{"compound": "Hg2STe", "space_group": "P3m1", "method": "DFT (PBEsol)", "volume of the conventional unit cell [Å³]": 120.0, "number of formula units Z": 1}